Calculated properties

Task: estimate the r2SCAN result for AgBa$_{2}$Cl$_{2}$O$_{2}$ (space group No. 139).
Answer: computed band gap 0.00 eV